hexagonal Cu3Ru5 (P-6m2, no. 187) by GGA-PBEsol -> unit-cell volume 102.5 Å³, number of atoms in the cell 8
KNaZn3O4 (Cm) by MACE-MPA-0 (machine-learned potential) -> unit-cell volume 254.8 Å³, number of atoms in the cell 18
orthorhombic NiPt6ReMn (Fmm2, no. 42) by r2SCAN meta-GGA (remark: doubtful) -> unit-cell volume (Z = 4) 524.3 Å³
GdPdZn2Al (Imm2) by HSEsol -> unit-cell volume 182.1 Å³, number of atoms in the cell 10
tetragonal HgOS (I-4, no. 82) by r²SCAN+rVV10 -> unit-cell volume 462.2 Å³, number of formula units Z 8
hexagonal ZrGa (P-6m2, no. 187) by PET-MAD-S 1.6 (machine-learned potential) -> unit-cell volume (2 atoms) 39.36 Å³, volume per atom 19.68 Å³
monoclinic Mo2ReS3Se2Te (Cm, no. 8) by rVV10 -> unit-cell volume (Z = 2) 372.4 Å³
SrZrO3 (Pnma) by BEEF-vdW -> unit-cell volume (20 atoms) 285.4 Å³
rhombohedral Sr2AsPS6 (R3, no. 146) by r²SCAN+D3(BJ) -> unit-cell volume (hexagonal axes) 759.7 Å³, number of atoms in the cell 30, volume per atom 25.32 Å³
trigonal Cd2NaCsSb2 (P-3m1, no. 164) by GGA-PBEsol -> unit-cell volume 188.8 Å³, number of formula units Z 1
orthorhombic Be2Li2O3 (Pnnm, no. 58) by r2SCAN meta-GGA -> unit-cell volume 101.6 Å³, number of atoms in the cell 14
trigonal ordered Cd0.5Zn0.5O (P3m1, no. 156) by SevenNet-0 (machine-learned potential) -> unit-cell volume 116.9 Å³, number of atoms in the cell 8, volume per atom 14.62 Å³